[r²SCAN] FeNiRhPd (Pmmm): energy above hull = 34 meV/atom, cohesive energy = 4.83 eV/atom, states at Fermi level = 0.48 per eV per atom, unenhanced Sommerfeld coefficient = 4.52 mJ/(mol K²), density = 10.3 g/cm³
[r2SCAN+rVV10] Ag2SbS3 (Imm2): energy above hull = 61 meV/atom, cohesive energy = 3.21 eV/atom, states at Fermi level = 0.24 per eV per atom, unenhanced Sommerfeld coefficient = 3.36 mJ/(mol K²), density = 5.24 g/cm³, formation energy with spin-orbit coupling = -0.147 eV/atom
[r²SCAN] Ca2Cu3AlSi4 (P-4m2): energy above hull = 10 meV/atom, cohesive energy = 4.22 eV/atom, states at Fermi level = 0.22 per eV per atom, unenhanced Sommerfeld coefficient = 5.3 mJ/(mol K²), density = 4.14 g/cm³
[r²SCAN] Pt3Cu7 (C2/m): energy above hull = 10 meV/atom, cohesive energy = 4.58 eV/atom, states at Fermi level = 0.36 per eV per atom, unenhanced Sommerfeld coefficient = 8.6 mJ/(mol K²), density = 13.45 g/cm³, formation energy with spin-orbit coupling = -0.144 eV/atom
[r2SCAN+rVV10] Sr2LaTe3 (P-3m1): energy above hull = 30 meV/atom, cohesive energy = 4.55 eV/atom, states at Fermi level = 0.32 per eV per atom, unenhanced Sommerfeld coefficient = 4.56 mJ/(mol K²), density = 5.42 g/cm³, formation energy with spin-orbit coupling = -1.937 eV/atom
[r²SCAN] Cr2MnGaN (Pmm2): energy above hull = 73 meV/atom, cohesive energy = 3.93 eV/atom, states at Fermi level = 0.57 per eV per atom, unenhanced Sommerfeld coefficient = 6.75 mJ/(mol K²), density = 6.43 g/cm³
[r2SCAN+rVV10] Ta2PdSe2S4 (C2/m): energy above hull = 21 meV/atom, cohesive energy = 5.22 eV/atom, states at Fermi level = 0.15 per eV per atom, unenhanced Sommerfeld coefficient = 3.24 mJ/(mol K²), density = 6.82 g/cm³, formation energy with spin-orbit coupling = -0.901 eV/atom
[r²SCAN] NiMnS4 (Imma): energy above hull = 80 meV/atom, cohesive energy = 3.81 eV/atom, states at Fermi level = 0.10 per eV per atom, unenhanced Sommerfeld coefficient = 1.38 mJ/(mol K²), density = 3.75 g/cm³
[r²SCAN] V2Mo (C2/m): energy above hull = 18 meV/atom, cohesive energy = 5.08 eV/atom, states at Fermi level = 1.04 per eV per atom, unenhanced Sommerfeld coefficient = 7.35 mJ/(mol K²), density = 7.84 g/cm³
[r²SCAN] Ba3Pd2Zn9 (Immm): energy above hull = 85 meV/atom, cohesive energy = 2.26 eV/atom, states at Fermi level = 0.41 per eV per atom, unenhanced Sommerfeld coefficient = 13.6 mJ/(mol K²), density = 6.43 g/cm³
[r²SCAN] TmAgGe (P-62m): energy above hull = 0.0 meV/atom, states at Fermi level = 0.10 per eV per atom, unenhanced Sommerfeld coefficient = 0.69 mJ/(mol K²), density = 9.73 g/cm³
[r²SCAN] Ni14GaSn (P4/mmm): energy above hull = 42 meV/atom, cohesive energy = 4.51 eV/atom, states at Fermi level = 1.07 per eV per atom, unenhanced Sommerfeld coefficient = 40.5 mJ/(mol K²), density = 9.34 g/cm³, formation energy with spin-orbit coupling = -0.061 eV/atom
[r²SCAN] MgTi2W (P4/mmm): energy above hull = 84 meV/atom, cohesive energy = 4.70 eV/atom, states at Fermi level = 0.88 per eV per atom, unenhanced Sommerfeld coefficient = 8.28 mJ/(mol K²), density = 7.10 g/cm³, formation energy with spin-orbit coupling = 0.068 eV/atom
[r²SCAN] AlTa3N4 (Pm-3m): energy above hull = 570 meV/atom, cohesive energy = 6.68 eV/atom, states at Fermi level = 0.44 per eV per atom, unenhanced Sommerfeld coefficient = 8.24 mJ/(mol K²), density = 12.57 g/cm³, formation energy with spin-orbit coupling = -0.851 eV/atom
[r²SCAN] ScCuZn2 (Fm-3m): energy above hull = 59 meV/atom, cohesive energy = 2.99 eV/atom, states at Fermi level = 0.36 per eV per atom, unenhanced Sommerfeld coefficient = 3.40 mJ/(mol K²), density = 6.67 g/cm³
[r²SCAN] Ba2Pd6GeBi (C2/m): energy above hull = 33 meV/atom, cohesive energy = 4.08 eV/atom, states at Fermi level = 0.42 per eV per atom, unenhanced Sommerfeld coefficient = 9.8 mJ/(mol K²), density = 8.42 g/cm³, formation energy with spin-orbit coupling = -0.584 eV/atom
[r²SCAN] CaBi2PuO8 (Cmmm): energy above hull = 70 meV/atom, cohesive energy = 4.69 eV/atom, states at Fermi level = 0.07 per eV per atom, unenhanced Sommerfeld coefficient = 2.0 mJ/(mol K²), density = 7.62 g/cm³, formation energy with spin-orbit coupling = -1.932 eV/atom
[r²SCAN] CoSbSe (Pmn21): energy above hull = 0.0 meV/atom, cohesive energy = 3.57 eV/atom, states at Fermi level = 0.11 per eV per atom, unenhanced Sommerfeld coefficient = 0.81 mJ/(mol K²), density = 7.74 g/cm³, formation energy with spin-orbit coupling = -0.298 eV/atom [expt.: CoSbSe (marcasite type, Pnnm): density 7.68 g/cm³ (298 K, X-ray density)]
[r²SCAN] CaGdPd4In2 (P-6m2): energy above hull = 12 meV/atom, cohesive energy = 4.19 eV/atom, states at Fermi level = 0.50 per eV per atom, unenhanced Sommerfeld coefficient = 9.36 mJ/(mol K²), density = 8.60 g/cm³
[r²SCAN] Ca2Pt3In5 (Cmc21): energy above hull = 21 meV/atom, cohesive energy = 4.09 eV/atom, states at Fermi level = 0.46 per eV per atom, unenhanced Sommerfeld coefficient = 10.9 mJ/(mol K²), density = 9.40 g/cm³, formation energy with spin-orbit coupling = -0.757 eV/atom
[r²SCAN] CaCu4ZnGa2 (R-3m): energy above hull = 112 meV/atom, cohesive energy = 3.25 eV/atom, states at Fermi level = 0.35 per eV per atom, unenhanced Sommerfeld coefficient = 6.64 mJ/(mol K²), density = 6.58 g/cm³
[r²SCAN] YMg6Zn2 (P4/mmm): energy above hull = 36 meV/atom, cohesive energy = 2.05 eV/atom, states at Fermi level = 0.52 per eV per atom, unenhanced Sommerfeld coefficient = 10.98 mJ/(mol K²), density = 3.12 g/cm³
[r²SCAN] LaPt4CuGa2 (R-3m): energy above hull = 62 meV/atom, cohesive energy = 5.31 eV/atom, states at Fermi level = 0.33 per eV per atom, unenhanced Sommerfeld coefficient = 6.16 mJ/(mol K²), density = 13.35 g/cm³, formation energy with spin-orbit coupling = -0.751 eV/atom
[r2SCAN+rVV10] SrAgVTe3 (P21/m): energy above hull = 82 meV/atom, cohesive energy = 3.80 eV/atom, states at Fermi level = 0.55 per eV per atom, unenhanced Sommerfeld coefficient = 7.80 mJ/(mol K²), density = 6.37 g/cm³, formation energy with spin-orbit coupling = -0.868 eV/atom